Calculated properties

Q: What does rev-vdW-DF2 give for VTiZr2S8 (P-3m1)?
A: The unit cell volume is 241.8 Å³ and the number of atoms in the cell is 12.

Q: What does DFT (PBE) give for Sn2MnTmMg (P4/nmm)?
A: The unit cell volume (Z = 4) is 483.2 Å³.

Task: estimate the DFT (PBEsol) result for YSF (P4/nmm).
Answer: volume of the conventional unit cell (6 atoms) 112.4 Å³ and volume per atom 18.74 Å³

Q: What does PET-OMat-S (machine-learned potential) give for Ni5PdFe2 (I4/mmm)?
A: The conventional cell volume (16 atoms) is 187.0 Å³.

Task: estimate the DFT (PBEsol) result for thortveitite-type In2Si2O7.
Answer: unit-cell volume (Z = 2) 265.2 Å³

Task: estimate the rVV10 result for In2Al5GaTe4S4 (Cm).
Answer: volume of the unit cell 892.5 Å³ and number of formula units Z 2

Q: What does DFT (r2SCAN) give for In2Rh (P4/mmm)?
A: The unit cell volume is 63.39 Å³ and the number of formula units Z is 1.

Task: estimate the DFT (r2SCAN) result for CsHoZnTe3 (Cmcm).
Answer: cell volume V (Z = 4) 877.9 Å³ and volume per atom 36.58 Å³

Q: What does Stillinger-Weber (force field) give for ZnCd2S3 (P63mc)?
A: The volume of the conventional unit cell is 275.9 Å³ and the number of atoms in the cell is 12.

Task: estimate the DFT (PBE) result for Ta3MoN4 (P-6m2).
Answer: unit cell volume (8 atoms) 85.92 Å³

Q: What does BLYP give for NbHf2Ag2PO10 (C2)?
A: The unit cell volume (Z = 2) is 487.4 Å³.

Q: What does rVV10 give for SnGeTe3 (P-31m)?
A: The unit cell volume is 325.7 Å³ and the number of formula units Z is 2.

Q: What does PET-MAD-S 1.6 (machine-learned potential) give for Ta7Pt (I4/mmm)?
A: The unit cell volume (Z = 2) is 280.8 Å³.

Task: estimate the TM result for Ni2CoSi6 (P-3m1).
Answer: unit cell volume 113.4 Å³ and number of atoms in the cell 9

Q: What does hybrid DFT (HSE06) give for AlNb2N (P63/mmc)?
A: The unit cell volume (8 atoms) is 109.9 Å³.

Task: estimate the r2SCAN+rVV10 result for Sb2S3 (P21/c).
Answer: unit cell volume 521.8 Å³ and number of formula units Z 4

Q: What does DFT (r2SCAN) give for Ag4PtPd (Pmmm)?
A: The cell volume (6 atoms) is 98.52 Å³.

Q: What does PET-OMAD-S (machine-learned potential) give for WAsO4 (I41/a)?
A: The cell volume V (24 atoms) is 268.8 Å³ and the volume per atom is 11.20 Å³.

Task: estimate the DFT (LDA) result for CdMg2I6 (C2/m).
Answer: volume of the unit cell (Z = 2) 591.3 Å³

Task: estimate the rev-vdW-DF2 result for ZnHgSeTe (Pmm2).
Answer: conventional cell volume 119.1 Å³ and number of atoms in the cell 4

Task: estimate the DFT (r2SCAN) result for NiCaLiH6 (F-43m).
Answer: volume of the conventional unit cell 306.7 Å³ and number of formula units Z 4

Task: estimate the DFT (r2SCAN) result for Heusler SnFeRu2.
Answer: volume of the conventional unit cell 236.5 Å³, number of formula units Z 4 and volume per atom 14.78 Å³

Task: estimate the DFT (PBEsol) result for Cu2LuMg (Cmcm).
Answer: unit cell volume 289.6 Å³ and number of formula units Z 4

Q: What does DFT (r2SCAN) give for Li5GeSi (R3m)?
A: The volume of the unit cell (hexagonal axes, Z = 3) is 304.3 Å³ and the volume per atom is 14.49 Å³.